First-principles data

[MACE-MPA-0 (machine-learned potential)] Ti₂SiCrC₄ (P3m1): Hill-averaged shear modulus GH = 52.07 GPa, VRH-averaged elastic modulus E = 138.7 GPa, elastic stiffness constant C11 = 240.2 GPa, elastic stiffness constant C12 = 127.8 GPa, elastic stiffness constant C13 = 97.47 GPa, elastic stiffness constant C33 = 154.6 GPa
[SevenNet-l3i5 (machine-learned potential)] Zr₆C₃N₂ (C2/m): Hill-averaged shear modulus GH = 106.0 GPa, VRH-averaged elastic modulus E = 267.4 GPa, Poisson's ratio (Voigt–Reuss–Hill average) = 0.261, longitudinal acoustic velocity (polycrystalline average) = 7.068 km s⁻¹, polycrystalline shear wave velocity = 4.018 km s⁻¹, Debye temperature ΘD from the average sound velocity = 551.0 K
[PET-OMAD-S (machine-learned potential)] HgZn₃TeS₃ (Cm): Hill-averaged shear modulus GH = 24.83 GPa, VRH-averaged elastic modulus E = 65.79 GPa, highest Γ-point phonon frequency of the simulation cell = 308.3 1/cm, alloy formation enthalpy from the Cm parent compounds HgZn₃S₄ and HgZn₃Te₄ = 29.03 meV atom⁻¹, Poisson's ratio (Voigt–Reuss–Hill average) = 0.325, longitudinal acoustic velocity (polycrystalline average) = 4.108 km s⁻¹
[MACE-MPA-0 (machine-learned potential)] Cr₄PtPd₂Ni₃ (P4mm) (remark: not the ground state): Hill-averaged shear modulus GH = 84.62 GPa, VRH-averaged elastic modulus E = 215.7 GPa, elastic stiffness constant C11 = 262.1 GPa, elastic stiffness constant C12 = 53.90 GPa, elastic stiffness constant C13 = 134.5 GPa, elastic stiffness constant C33 = 302.3 GPa
[SevenNet-l3i5 (machine-learned potential)] LaPdAuZn (R3m): Hill-averaged shear modulus GH = 20.11 GPa, VRH-averaged elastic modulus E = 55.79 GPa, elastic stiffness constant C11 = 118.2 GPa, elastic stiffness constant C12 = 82.57 GPa, elastic stiffness constant C13 = 64.02 GPa, elastic stiffness constant C33 = 95.67 GPa
[MACE-MPA-0 (machine-learned potential)] In8B2AsPSb8 (C222): Hill-averaged shear modulus GH = 17.50 GPa, VRH-averaged elastic modulus E = 46.92 GPa, Poisson's ratio (Voigt–Reuss–Hill average) = 0.340, empirical Vickers hardness estimate = 2.643 GPa, longitudinal acoustic velocity (polycrystalline average) = 3.629 km s⁻¹, polycrystalline shear wave velocity = 1.785 km s⁻¹
[PET-OMAD-S (machine-learned potential)] In₇P₆Sb (R3m): Hill-averaged shear modulus GH = 25.49 GPa, VRH-averaged elastic modulus E = 67.00 GPa, elastic stiffness constant C11 = 100.5 GPa, elastic stiffness constant C12 = 43.38 GPa, elastic stiffness constant C13 = 35.61 GPa, elastic stiffness constant C33 = 111.0 GPa
[MACE-MPA-0 (machine-learned potential)] SbGaO₃ (Pm3̄m): Hill-averaged shear modulus GH = 75.86 GPa, VRH-averaged elastic modulus E = 199.8 GPa, elastic stiffness constant C11 = 271.1 GPa, elastic stiffness constant C12 = 136.9 GPa, elastic stiffness constant C44 = 82.36 GPa, Poisson's ratio (Voigt–Reuss–Hill average) = 0.317